According to DFT-PBEsol, stannite Cu₂ZnSiS₄ has a cell volume V of 280.6 Å³ and a number of atoms in the cell of 16. At the Stillinger-Weber (force field) level, Hg2STe (P3m1) shows a unit cell volume of 348.2 Å³ and a number of formula units Z of 3. According to DFT-r2SCAN, Ti₅Ge₂Sb (I4/mcm, no. 140) has a unit cell volume (32 atoms) of 540.2 Å³ and a volume per atom of 16.88 Å³. According to HSE06+D3(BJ), NbSn₄S₆Se₄ (P3m1, no. 156) has a unit cell volume of 330.3 Å³ and a number of formula units Z of 1. According to DFT-r2SCAN, Ac₃Si₆N₁₁ (Pmmn, no. 59) has a unit cell volume (80 atoms) of 1049 Å³. According to r²SCAN+rVV10, MnPt₂Ni₂ (C2/m, no. 12) has a cell volume V (Z = 2) of 132.4 Å³. At the DFT-PBEsol level, LiNaTa2Se6 (Amm2) shows a volume of the unit cell (20 atoms) of 644.6 Å³. According to MACE-MPA-0 (machine-learned potential), Au₂PdIn₃Sn₆ (Cm, no. 8) has a cell volume (24 atoms) of 634.1 Å³ and a volume per atom of 26.42 Å³. At the DFT-r2SCAN level, EuMnOSe (Cmc21) shows a unit cell volume (16 atoms) of 334.4 Å³ and a volume per atom of 20.90 Å³. At the r²SCAN+rVV10 level, BaInBi (P3m1, no. 156) shows a cell volume of 111.4 Å³ and a number of atoms in the cell of 3. According to PET-OMAD-S (machine-learned potential), SiSn (I4̄, no. 82) has a unit cell volume of 530.7 Å³, a number of formula units Z of 10 and a volume per atom of 26.54 Å³. According to DFT-HSE06, InSnSb (F4̄3m, no. 216) has a volume of the conventional unit cell of 368.1 Å³ and a number of atoms in the cell of 12. At the PET-MAD-S 1.6 (machine-learned potential) level, Nb4B2SnGe (P-6m2) shows a cell volume V of 125.1 Å³ and a number of atoms in the cell of 8. At the DFT-PBEsol level, SrPdP (P6₃/mmc, no. 194) shows a conventional cell volume (6 atoms) of 128.6 Å³. At the PET-MAD-S 1.6 (machine-learned potential) level, beta-Mg₃As₂ (P3̄m1, no. 164) shows a volume of the conventional unit cell (5 atoms) of 105.7 Å³. According to DFT-PBEsol, Co₅Pt (P2/m, no. 10) has a cell volume (6 atoms) of 68.05 Å³. According to r²SCAN+rVV10, Lu2SI2 (P-3m1) has a unit-cell volume (Z = 1) of 138.6 Å³ and a volume per atom of 27.71 Å³. At the DFT-PBEsol level, MnTe (P6₃/mmc, no. 194) shows a unit-cell volume of 84.52 Å³ and a number of atoms in the cell of 4. According to r²SCAN+rVV10, ScZr5ZnSb (C2) has a cell volume of 710.4 Å³ and a number of atoms in the cell of 32. According to r²SCAN+rVV10, InGa₃O₆ (Cm, no. 8) has a cell volume V of 225.8 Å³, a number of formula units Z of 2 and a volume per atom of 11.29 Å³. At the DFT-PBE level, Cr₃Re₂ (I4/mmm, no. 139) shows a unit cell volume (10 atoms) of 129.7 Å³. At the SevenNet-0 (machine-learned potential) level, Li2Ga2Se3Te (C2) shows a cell volume of 410.3 Å³, a number of formula units Z of 2 and a volume per atom of 25.65 Å³. At the DFT-PBEsol level, HfZrTi₂S₈ (Pm, no. 6) shows a cell volume of 218.2 Å³ and a number of formula units Z of 1. At the MACE-MPA-0 (machine-learned potential) level, YScGa₂N₄ (C2/m, no. 12) shows a unit cell volume of 192.4 Å³ and a number of formula units Z of 2.